First-principles data

r²SCAN predicts that tetragonal TiNi15Ge4 [P4/mmm] has a 4p orbital population per Ge atom (occupied states) of 3.0 and an occupied Ge 4p band centre relative to E_F of -4.96 eV.
r2SCAN+rVV10 predicts that monoclinic KSrTaS4 [P2_1/m] has an E above hull of 0.0 meV per atom, an atomisation energy per atom of 5.02 eV atom⁻¹, a mass density of 3.69 g/cm^3 and a ΔE_f with SOC of -1.663 eV atom⁻¹.
HSE06 with spin–orbit coupling predicts that hole-type charge carriers in orthorhombic Sr3Al2N4 [Pnna] has a Seebeck coefficient α for a doping density of 1e+18/cm³ at 900 K of 777 μV/K, a Seebeck coefficient α for a doping density of 1e+19/cm³ at 900 K of 578 μV/K, a Seebeck coefficient α for a doping density of 1e+20/cm³ at 900 K of 379 μV/K and a Seebeck coefficient α for a doping density of 1e+21/cm³ at 900 K of 175 μV/K.
r2SCAN+rVV10 predicts that cubic PdBi3 [Im-3] has a ΔE_f of -0.13 eV atom⁻¹.